First-principles data

Task: estimate the PBE result for L10 VPt.
Answer: volume of the unit cell (Z = 1) 28.54 Å³ and volume per atom 14.27 Å³

Q: What does r2SCAN give for Nb₃Cu₂Al₄ (space group C2/m)?
A: The volume of the unit cell (18 atoms) is 276.0 Å³.

Q: What does r2SCAN give for Pa2VO6 (space group Pnnm)?
A: The volume of the unit cell is 269.8 Å³ and the number of atoms in the cell is 18.

Q: What does PBEsol give for LiGaS₂ (space group R3m)?
A: The volume of the unit cell (hexagonal axes, Z = 3) is 235.6 Å³.